Calculated properties

Crystal & Symmetry & Theory & Result \\
\hline
Bi$_2$O$_3$ (bismuth oxide) & Pnma & r2SCAN+D4 & cell volume V 323.2 Å³; number of formula units Z 4 \\
L12 PdNi$_3$ & Pm$\bar{3}$m & DFT-r2SCAN & unit cell volume (Z = 1) 46.96 Å³; volume per atom 11.74 Å³ \\
MgCdScGa3O8 & R3m & DFT-PBEsol & cell volume (hexagonal axes, Z = 3) 476.0 Å³; volume per atom 11.33 Å³ \\
HfV2TiSi4 & R3m & MACE-MPA-0 (machine-learned potential) & cell volume V (hexagonal axes) 361.4 Å³; number of formula units Z 3 \\
CuAgS$_2$ & P2$_1$/c & DFT-PBE & volume of the unit cell (Z = 2) 158.9 Å³; volume per atom 19.86 Å³ \\
Ni3In4Sn & P4mm & DFT-PBEsol & unit-cell volume 141.7 Å³; number of formula units Z 1 \\
AsNO & Cc & PBE0 & volume of the unit cell (12 atoms) 181.8 Å³; volume per atom 15.15 Å³ \\
bismuth-I & - & MACE-MPA-0 (machine-learned potential) & volume of the unit cell (hexagonal axes, 6 atoms) 221.8 Å³ \\
NiZn3 & I4/mmm & DFT-HSE06 & cell volume V 104.1 Å³; number of atoms in the cell 8 \\
BiAgLu$_2$Te$_2$ & P$\bar{3}$m1 & r2SCAN+rVV10 & cell volume (Z = 1) 170.2 Å³; volume per atom 28.37 Å³ \\
TiSeTe & P$\bar{6}$m2 & rev-vdW-DF2 & cell volume 146.4 Å³; number of formula units Z 2 \\
CrSc$_3$O$_6$ & R$\bar{3}$ & DFT-r2SCAN & unit cell volume (hexagonal axes, Z = 6) 680.4 Å³; volume per atom 11.34 Å³ \\
RbAlSi & P-6m2 & SOGGA11-X & volume of the unit cell 89.80 Å³; number of atoms in the cell 3 \\
C9H15NO7S & P1 & r2SCAN+rVV10 & volume of the unit cell 277.5 Å³; number of formula units Z 1; volume per atom 8.410 Å³ \\
In$_5$Sb$_3$S & P6$_3$/mcm & DFT-PBEsol & volume of the conventional unit cell 461.4 Å³; number of formula units Z 2 \\
HAlO$_2$ & Cmc2$_1$ & SevenNet-0+D3(BJ) (machine-learned potential) & unit cell volume (Z = 4) 126.8 Å³ \\
Se (selenium) & C2/m & DFT-PBE & unit-cell volume 138.9 Å³; number of atoms in the cell 6 \\
pyrite-type germanium dioxide & - & vdW-DF3-opt1 & conventional cell volume (Z = 4) 103.1 Å³ \\
La4W3N10 & I4/mmm & DFT-r2SCAN & cell volume V (Z = 2) 457.3 Å³ \\
wurtzite aluminum phosphide & - & DFT-PBEsol & volume of the conventional unit cell (4 atoms) 82.11 Å³ \\
Ti$_2$SSe$_3$ & Pm & r2SCAN+D3(BJ) & cell volume 127.1 Å³; number of formula units Z 1 \\
C15 Ni$_2$Zr & - & DFT-PBE & unit cell volume 338.6 Å³; number of atoms in the cell 24 \\
In4GaN4Sb & R3m & DFT-HSE06 & unit cell volume (hexagonal axes) 536.0 Å³; number of formula units Z 3 \\
InSc$_2$N$_3$ & P$\bar{3}$m1 & LAK & volume of the unit cell (Z = 1) 72.74 Å³ \\